NiGaO3, film, in (001) orientation,, t_film ≈ 9 Å, surface ∥ parent {0001}_hex, Al replacing the outermost Ga by r2SCAN meta-GGA → maximum spin magnetic moment on a single atom 1.658 μB
Ni3Al2B2 in Cmmm by r2SCAN meta-GGA → D(E_F) 0.26 per eV per atom
K2Li2PuS4 in C2/m by r2SCAN meta-GGA → average Bader volume of K 21.9 Å^3, average Bader volume of Li 3.4 Å^3, average Bader volume of Pu 18.9 Å^3, average Bader volume of S 34.8 Å^3
Mn6Co5Ge in Pmmm, double counting: fixed, bands: r2scan, kelvin: 600 by r2SCAN+DMFT at 600 K with a fixed double counting → magnetic-ion PDOS normalized to the total DOS at the poorer DMFT gap edge (0 when the gap is absent or determined by a wide band) 0.00 %, average long-lived magnetic moment of the Mn atoms from DMFT 2.92 μB
Y3NiGa3Si2 in P-62m by DFT (PBEsol) → lowest optical-branch frequency at the BZ center (negative for an imaginary mode) 118.8 cm-1, phonon contribution to the basal-plane electrical resistivity at 300 K 34.21 μΩ·cm, ρ_c (phonon-limited, 300 K) 44.28 μΩ·cm, λ_ep 0.338, electron mean free path (EMFP) at 300 K 6.212 nm
Cs3Bi2Br9 in P-3m1, Sn on Bi's site, in the growth that favours it most by r2SCAN+rVV10 with HSE06 band edges → E_form (E_F at midgap) 0.20 eV
Ag2Au5Zn2In in P4/mbm by r2SCAN meta-GGA → ΔH_f -0.12 eV per atom
YNiSi3 in I4mm by r2SCAN meta-GGA → interband contribution to ε_2 at 3 eV 20, interband contribution to ε_2 at 5 eV 11